First-principles data

Q: What does PBEsol give for intermetallic ZrZn3 [Pm-3m]?
A: The cell volume (4 atoms) is 64.18 Å³.

Q: What does r2SCAN give for CoNi14Zn [Amm2]?
A: The cell volume is 341.8 Å³, the number of atoms in the cell is 32 and the volume per atom is 10.68 Å³.

Q: What does PBEsol give for the tantalum iridium germanide TaIrGe [P-6m2]?
A: The cell volume is 45.46 Å³, the number of atoms in the cell is 3 and the volume per atom is 15.15 Å³.

Q: What does PBE+D3(BJ) give for Sb2Te3 [R-3m]?
A: The cell volume (hexagonal axes, Z = 3) is 468.4 Å³ and the volume per atom is 31.23 Å³.